Au$_{3}$In$_{2}$Sb$_{5}$ in R3m by PET-OMat-S (machine-learned potential) => volume of the conventional unit cell (hexagonal axes) 968.0 Å³, number of atoms in the cell 30
CsHgBr3 in Pm-3m by DFT (PBEsol) (remark: doubtful) => volume of the conventional unit cell 170.6 Å³, number of atoms in the cell 5
Ga$_{2}$Ni$_{2}$RuCuCr$_{2}$ in C222 by PET-OMat-S (machine-learned potential) (remark: not the ground state) => volume of the conventional unit cell (Z = 2) 202.9 Å³
CrNi3Se2S2 in Cmm2 by HISS => volume of the conventional unit cell (16 atoms) 288.8 Å³
c-BP by DFT (r2SCAN) => volume of the conventional unit cell 93.53 Å³, number of formula units Z 4
NiAs-type NiTe in P6$_{3}$/mmc by DFT (PBEsol) => volume of the conventional unit cell (Z = 2) 70.39 Å³, volume per atom 17.60 Å³
MoWS$_{2}$Se$_{2}$ in P-6m2 by vdW-DF => volume of the conventional unit cell 129.3 Å³, number of formula units Z 1
AlInN$_{2}$ in P3m1 by PET-OMAD-S (machine-learned potential) => volume of the conventional unit cell 51.68 Å³, number of formula units Z 1